Q: What does PET-OMAD-S (machine-learned potential) give for cubic BAs?
A: The unit cell volume (8 atoms) is 109.1 Å³.

Task: estimate the HSE result for CdHgO₂ (I4̄2d).
Answer: unit-cell volume 271.8 Å³, number of atoms in the cell 16 and volume per atom 16.99 Å³